Calculated properties

With r2SCAN+rVV10, we obtain for the Se(10-10)/InGaSb2(100) [zincblende (110)] interface a work of separation of 0.326 J/m², a shortest distance across of 2.69 Å and an interface dipole of 0.195 eV.
With HSE12, we obtain for the (100) YInSe3 surface in #11 (7.0 Å thick film) a surface electron affinity of 3.3 eV.
With r2SCAN, we obtain for NaBa3BiO6 in #167 (T/K = 600) a lattice thermal conductivity (a) of 1.7 W/(m K), a lattice thermal conductivity (b) of 1.7 W/(m K) and a lattice thermal conductivity (c) of 1.8 W/(m K).
With r2SCAN, we obtain for LiYb(CN2)2 in #60 a volume of 13 Å³/atom.
Calculations on hexagonal close-packed Ir (+1.2% (11-20) biaxial strain) with HSE06 yield a lowest optical phonon at the zone centre (negative if imaginary) of 116.7 cm⁻¹.
With MACE-MPA-0 (machine-learned potential), we obtain for Hf4IrNi2Zn in #166 an elastic constant C44 of 26.58 GPa, a highest zone-centre vibration of the computed cell of 165.0 cm⁻¹, a Poisson's ratio (Hill average) of 0.384, a longitudinal speed of sound in a polycrystal of 3.847 km/s, a transverse speed of sound in a polycrystal of 1.671 km/s and an elastic Debye temperature of 217.1 K.
Calculations on MgCd3Te4 in #38 with r2SCAN+rVV10 yield a bulk modulus of 42 GPa.
With r2SCAN, we obtain for the (11-23) surface of Ti3O in P312 (ending in 3 Ti over 2 O) an outer atoms move out from slab middle (Ti) of -0.09 Å.
Calculations on MgNb4VO12 in #1 with r2SCAN+U yield an elastic constant (C11) of 192 GPa, an elastic constant (C12) of 86.4 GPa, an elastic constant (C13) of 54.1 GPa, an elastic constant (C22) of 221 GPa, an elastic constant (C23) of 64.3 GPa and an elastic constant (C33) of 188 GPa.
With HSE06, we obtain for SnB2TiS6 in #148 (-0.5% (0001) biaxial strain) a volume of 20 Å³/atom.
With rev-vdW-DF2, we obtain for As2S2Se in #160 a lowest optical phonon at the zone centre (negative if imaginary) of 56.22 cm⁻¹.
With r2SCAN, we obtain for TaNiZn in Pmma a mean interband ε2 from 800 to 2500 nm of 37.
With HSE06, we obtain for Rb4KH5 in R-3m a lattice constant a of 4.208 Å, a lattice constant c of 51.59 Å, a density of 2.430 g/cm³, a mean distance to the nearest neighbour of 2.968 Å and a shortest distance between two atoms of 2.906 Å.
Calculations on Sc5Ga2As2 in #64 with r2SCAN yield a field gradient Vzz (Ga) of 4.87 ×10²¹ V/m², a field gradient's asymmetry (Ga) of 0.11, a quadrupole coupling size (Ga) of 20.1 MHz, a highest NQR line (Ga) of 10.1 MHz, a field gradient Vzz (As) of 1.34 ×10²¹ V/m² and a field gradient's asymmetry (As) of 0.42.
Calculations on In2Al5As4Bi3 in #160 (+1.6% strain applied along the [1-100] axis) with r2SCAN yield an energy relative to the unstrained cell of 1.711 meV/atom and a uniaxial stress, positive in tension of 1.219 GPa.
With r2SCAN with HSE06's shift, we obtain for a-HfAlZrOx (Hf:Al:Zr = 68:17:15) (remark: a learned potential made the glass) a calculated Tauc gap of 5.408 eV and a refractive index at 633 nm of 2.061.